Calculated properties

At the r2SCAN with HSE06 band edges level, a H interstitial in NbO₅As (space group P4/n) (growth conditions giving the lowest defect formation energy) shows a formation energy with Fermi level at valence band top (charge +1) of -2.55 eV and a formation energy with Fermi level at valence band top (charge -1) of 5.03 eV.

According to r2SCAN with HSE06 band edges, a N atom occupying a S lattice site in Al₂CS (space group I4̄2d) (growth conditions giving the lowest defect formation energy) (remark: further charges may be stable) has a formation energy with Fermi level at valence band top (charge 0) of 3.02 eV and a formation energy with Fermi level at valence band top (charge -1) of 3.57 eV.

According to r2SCAN with HSE06 band edges, interstitial Sr in SrSc₂Se₄O₁₂ (space group P1̄) (growth conditions giving the lowest defect formation energy) (remark: further charges may be stable) has a formation energy with Fermi level at valence band top (charge +2) of -1.93 eV, a formation energy with Fermi level at valence band top (charge +1) of 1.69 eV and a formation energy with Fermi level at valence band top (charge 0) of 4.53 eV.

According to r2SCAN with HSE06 band edges, a P vacancy in ordered In₀.₇₅Ga₀.₂₅P (space group P4̄3m) (growth conditions giving the lowest defect formation energy) (remark: further charges may be stable) has a formation energy with Fermi level at valence band top (charge +3) of 1.03 eV, a formation energy with Fermi level at valence band top (charge +2) of 1.29 eV, a formation energy with Fermi level at valence band top (charge +1) of 1.23 eV, a formation energy with Fermi level at valence band top (charge 0) of 2.33 eV, a formation energy with Fermi level at valence band top (charge -1) of 3.39 eV and a formation energy with Fermi level at valence band top (charge -2) of 5.20 eV.

According to r2SCAN with HSE06 band edges, an As atom occupying a Ge lattice site in GeSe₂O₆ (space group P2₁/c) (growth conditions giving the lowest defect formation energy) has a formation energy with Fermi level at valence band top (charge +1) of -2.58 eV, a formation energy with Fermi level at valence band top (charge 0) of 1.26 eV and a formation energy with Fermi level at valence band top (charge -1) of 4.68 eV.

At the r2SCAN with HSE06 band edges level, a Si atom occupying a Ga lattice site in Ga₃ZnON₃ (space group P1) (1a site (0.16, 0.83, 0.75), in equilibrium with the host's decomposition products) (remark: further charges may be stable) shows a formation energy with Fermi level at valence band top (charge +1) of -1.42 eV and a formation energy with Fermi level at valence band top (charge 0) of 1.16 eV.

At the r2SCAN+rVV10 with HSE06 band edges level, an Al atom occupying a Be lattice site in Be₂MgTe₃ (space group Cc) (Wyckoff site 4a, (x, y, z) = (0.5, 0.24, 0.99), atomic chemical potentials minimizing the defect formation energy) shows a formation energy with Fermi level at valence band top (charge +1) of -1.09 eV and a formation energy with Fermi level at valence band top (charge -1) of 3.57 eV.

At the r2SCAN with HSE06 band edges level, an In vacancy in InAgS₂ (space group Pna2₁) (growth conditions giving the lowest defect formation energy) shows a formation energy with Fermi level at valence band top (charge +3) of 1.43 eV, a formation energy with Fermi level at valence band top (charge +2) of 1.68 eV, a formation energy with Fermi level at valence band top (charge +1) of 1.94 eV and a formation energy with Fermi level at valence band top (charge -1) of 3.20 eV.

At the r2SCAN with HSE06 band edges level, a C atom occupying a Si lattice site in MgSi₂B₁₂ (space group Pnma) (4c site (0.08, 0.25, 0.87), most favorable growth conditions for this defect) shows a formation energy with Fermi level at valence band top (charge 0) of 1.76 eV and a formation energy with Fermi level at valence band top (charge -1) of 5.37 eV.

According to r2SCAN+rVV10 with HSE06 band edges, Te vacancy in Ag2GeTeS2 (space group Imm2) (in the growth that favours it most) (remark: further charges may be stable) has a formation energy with Fermi level at valence band top (charge +2) of 1.88 eV, a formation energy with Fermi level at valence band top (charge +1) of 1.99 eV and a formation energy with Fermi level at valence band top (charge -2) of 3.32 eV.

According to r2SCAN+rVV10 with HSE06 band edges, an As antisite on the Sb site in ordered AlSb₀.₅As₀.₅ (space group I4̄2d) (growth conditions giving the lowest defect formation energy) has a formation energy with Fermi level at valence band top (charge 0) of 0.02 eV.

According to r2SCAN with HSE06 band edges, a Zn antisite on the N site in ZnMg₂N₂ (space group I4/mmm) (atomic chemical potentials pinned by the products of host decomposition) (remark: further charges may be stable) has a formation energy with Fermi level at valence band top (charge +3) of 0.82 eV, a formation energy with Fermi level at valence band top (charge +2) of 1.54 eV, a formation energy with Fermi level at valence band top (charge +1) of 2.58 eV, a formation energy with Fermi level at valence band top (charge 0) of 3.87 eV and a formation energy with Fermi level at valence band top (charge -1) of 5.69 eV.

According to r2SCAN+rVV10 with HSE06 band edges, a H interstitial in BeCdTe₂ (space group I4̄2d) (growth conditions giving the lowest defect formation energy) has a formation energy with Fermi level at valence band top (charge +1) of 1.18 eV, a formation energy with Fermi level at valence band top (charge 0) of 2.80 eV and a formation energy with Fermi level at valence band top (charge -1) of 3.02 eV.

At the r2SCAN with HSE06 band edges level, a Ca antisite on the Mg site in MgCaSi (space group Pnma) (growth conditions giving the lowest defect formation energy) shows a formation energy with Fermi level at valence band top (charge 0) of 0.36 eV.

At the r2SCAN+rVV10 with HSE06 band edges level, a Nd atom occupying a Sr lattice site in In₂SrSe₄ (space group Fddd) (Wyckoff site 8a, (x, y, z) = (0.12, 0.12, 0.12), atomic chemical potentials minimizing the defect formation energy) (remark: further charges may be stable) shows a formation energy with Fermi level at valence band top (charge +1) of -1.24 eV and a formation energy with Fermi level at valence band top (charge -1) of 4.14 eV.

At the r2SCAN with HSE06 band edges level, Li on Ca's site in CaSe2O5 (space group Pbca) (in the growth that favours it most) shows a formation energy with Fermi level at valence band top (charge +2) of 0.93 eV, a formation energy with Fermi level at valence band top (charge 0) of 1.63 eV and a formation energy with Fermi level at valence band top (charge -1) of 2.85 eV.